Calculations on TiW5 (space group Cmmm) with r2SCAN yield a Bader volume averaged over Ti sites of 9.4 Å^3 and a Bader volume averaged over W sites of 17.1 Å^3.

With PBEsol, we obtain for MgPb3Sn2Te6 (space group P3m1) a wavenumber of the lowest-lying optical phonon at the Brillouin zone centre (negative if imaginary) of 29.09 cm⁻¹.

Calculations on Pd2Pt5Cu2 (space group C2/m) with r2SCAN yield a Bader volume averaged over Pd sites of 14.2 Å^3, a Bader volume averaged over Pt sites of 16.1 Å^3 and a Bader volume averaged over Cu sites of 10.4 Å^3.

Calculations on CuGa2AsSe2 (space group I-4m2) with r2SCAN with HSE06 band edges yield a p-type limit of E_F − E_V of -0.14 eV and an n-type pinning energy below the conduction band minimum of 0.00 eV.

With HSEsol, we obtain for Na2PdH6 (space group Fm-3m) a magnetization M of 0.00 μ_B/atom.

Calculations on a cadmium antisite on the tellurium site in MgCdTe2 (space group P3m1) (at (0, 0, 0.63), Wyckoff 1a) with HSE06 yield a (2+/1+) charge transition level above the VBM of 1.32 eV, a (2+/1+) charge transition level below the CBM of 0.90 eV, a (1+/0) charge transition level above the VBM of 1.36 eV, a (1+/0) charge transition level below the CBM of 0.86 eV, a (0/1-) charge transition level above the VBM of 2.19 eV and a (0/1-) charge transition level below the CBM of 0.03 eV.

With r2SCAN, we obtain for the (010) facet of CaRu2B2 (space group Fddd) an E_vac − E_F of 3.96 eV.

Calculations on InGa3P2As2 (space group R3m) ([0001], [1-100] shear strain component = +3.38%) with GFN1-xTB (tight binding) yield a wavenumber of the lowest-lying optical phonon at the Brillouin zone centre (negative if imaginary) of 31.85 cm⁻¹.

Calculations on K2EuWO4(PO4) (space group Ibca) with r2SCAN yield an EFG tensor eigenvalue V_zz for K of -2.83 ×10²¹ V/m², a quadrupole asymmetry parameter for potassium of 0.47, a K quadrupolar coupling constant C_Q (absolute value) of 4.13 MHz, a highest-frequency K NQR line of 2.14 MHz, an EFG tensor eigenvalue V_zz for W of 7.53 ×10²¹ V/m² and a quadrupole asymmetry parameter for tungsten of 0.89.

With HSE06, we obtain for MnTaO4 (space group I4_1md) a magnetization M of 0.00 μ_B/atom.

Calculations on CaGe2VO7 (space group C2) with r2SCAN+U shifted to the HSE06 gap yield a zero-frequency electronic refractive index of 1.92, an electronic part of the relative permittivity (ε_el) of 3.70, a n(589 nm) of 1.98, a long-wavelength Δn of 0.075, a birefringence at 589 nm of 0.090 and an Abbe no. of 21.

Calculations on Be2BPN4 (space group Pc) with r2SCAN yield a ρ of 3.31 g cm⁻³, an E_hull (compound itself excluded from the hull) of 37 meV atom⁻¹ and an E_coh of 5.71 eV/atom.

Calculations on Sn5SbSe4 (space group I4/m) with r2SCAN+rVV10 yield a formation enthalpy of -0.33 eV/atom.

Calculations on NbFeGe (space group Pnma) with r2SCAN yield an ω_p of 2.25 eV, a Fermi velocity v_F (rms) of 2.45 ×10⁵ m/s, an interconnect figure of merit ρλ of 25.8 ×10⁻¹⁶ Ω m², a lowest free-carrier plasma energy of 2.13 eV, a largest intraband plasma frequency of 2.36 eV and an electrical resistivity times electron mean free path (ρ·λ) for transport along the best axis of 24.4 ×10⁻¹⁶ Ω m².

With r2SCAN+SOC, we obtain for holes in the valence band of Ag2CdSiTeSe3 (space group Cm) (remark: The undoped crystal's own electrons and holes change the coefficient by 10 μV/K or more up to 10¹⁸ per cm³ at 600 K and up to 10¹⁹ at 900 K, and the second set's often at heavier doping and lower temperature too. Those values, of which some even have their sign reversed, hang on the gap, and on giving electrons and holes the same relaxation time. r2SCAN usually makes a gap too narrow. HSE06 gives these bands a gap of 1.20 eV) an absolute Seebeck coefficient S(T = 600 K) at doping level N = 1e+18 cm⁻³ of 669 μV K⁻¹, an absolute Seebeck coefficient S(T = 600 K) at doping level N = 1e+19 cm⁻³ of 482 μV K⁻¹, an absolute Seebeck coefficient S(T = 600 K) at doping level N = 1e+20 cm⁻³ of 285 μV K⁻¹ and an absolute Seebeck coefficient S(T = 600 K) at doping level N = 1e+21 cm⁻³ of 97 μV K⁻¹.

With PET-OMAD-S (machine-learned potential), we obtain for WMo2Pt (space group P4/mmm) a wavenumber of the lowest-lying optical phonon at the Brillouin zone centre (negative if imaginary) of 123.7 cm⁻¹.

Calculations on Ba3Ag3Cd8 (space group Immm) with r2SCAN yield a magnetization M of 0.00 μ_B/atom.

Calculations on the (100) facet of spinel MnFe2O4 (space group Fd-3m) (top layer a half layer of Mn, then 2 O, from the bulk band edges) with r2SCAN+U yield a surface IP of 5.02 eV.

Calculations on La2MgNi3Sb4 (space group P-4m2) with r2SCAN yield an orbital-resolved DOS at E_F for La 5d (eV⁻¹ per La atom) of 0.26, an orbital-resolved DOS at E_F for La 4f (eV⁻¹ per La atom) of 0.10, an orbital-resolved DOS at E_F for Ni 3d (eV⁻¹ per Ni atom) of 0.49, an orbital-resolved DOS at E_F for Sb 5s (eV⁻¹ per Sb atom) of 0.036 and an orbital-resolved DOS at E_F for Sb 5p (eV⁻¹ per Sb atom) of 0.24.

With PET-OMat-S (machine-learned potential), we obtain for Ge2SnSeTe2 (space group Immm) a formation enthalpy of -0.18 eV/atom.

Calculations on a copper substitutional in α-Ge (defect formation energy minimized over growth conditions) with r2SCAN with HSE06 band edges (remark: further charges may be stable) yield a defect formation enthalpy with the Fermi energy at midgap of 1.40 eV.

With r2SCAN+rVV10, we obtain for C5H4O4N2 (space group P2_1) an electron density-of-states effective mass of 8.7 m0, an effective density of states for electrons at T = 300 K of 6.4e+20 per cm³, an energy of the next conduction band above the lowest one of 0.00 eV, a hole mass of 6.0 m0, a valence-band density-of-states effective mass of 8.2 m0 and a VB effective density of states at 300 K of 5.9e+20 per cm³.

With r2SCAN+rVV10, we obtain for NaTa3N4 (space group P-3m1) a magnetization M of 0.00 μ_B/atom.

Calculations on Ta2CrFe (space group P4/mmm) with r2SCAN yield a volume of 14.5 Å^3/atom.

Calculations on CaLa2SnN (space group P4/mmm) with r2SCAN+rVV10 yield a volume of 25.4 Å^3/atom.

Calculations on Rb3ErBi2S6 (space group C2/m) with r2SCAN+rVV10 yield a shortest Er–S distance of 2.74 angstrom, a shortest Bi–S distance of 2.84 angstrom and a shortest Rb–S distance of 3.27 angstrom.

Calculations on Tl2MnGeCl6 (space group R-3) with r2SCAN+U+rVV10 shifted to the HSE06 gap yield a direct optical absorption onset E_onset at 1 μm⁻¹ of 3.84 eV, a calculated onset energy in excess of the band gap E_g of 0.25 eV, a direct optical absorption onset E_onset at 10 μm⁻¹ of 4.17 eV, an α at 589 nm (direct transitions only) of 0.00 per μm and an ideal solar cell efficiency for a 0.5 μm thick absorber with direct absorption only of 0.3 %.

Calculations on Mg4NiAu2 (space group R-3m) with r2SCAN yield a reflectance at 450 nm of 65 %, a reflectance at 550 nm of 59 %, a reflectance at 633 nm of 68 % and a reflectance at 650 nm of 70 %.

With r2SCAN+U, we obtain for Ce(HCO2)3 (space group R3m) a μ_0M_s of 0.086 T.

Calculations on chlorine replacing selenium in VSnS3Se (space group Ima2) (x_Cl = 25%) with PBEsol+DMFT yield a maximum dynamically screened moment of a d shell in the paramagnetic state of 1.674 μB and a max. instantaneous d moment of 2.228 μB.

Calculations on Rb2OsI2Br4 (space group Fmmm) with r2SCAN+rVV10 shifted to the HSE06 gap yield a refractive index n along [100] at λ = 589 nm of 2.88, a refractive index n_b at 589 nm of 2.75 and a n (E ∥ c, λ = 589 nm) of 2.17.

Calculations on Pb3Ga10GeO20 (space group C2/m) with r2SCAN yield a number of 4p electrons per gallium atom in filled states of 0.8, a mean energy of the filled gallium 4p states measured from the valence band edge of -3.52 eV, a number of 4s electrons per germanium atom in filled states of 0.6, a mean energy of the filled germanium 4s states measured from the valence band edge of -7.46 eV, a number of 4p electrons per germanium atom in filled states of 0.9 and a mean energy of the filled germanium 4p states measured from the valence band edge of -4.25 eV.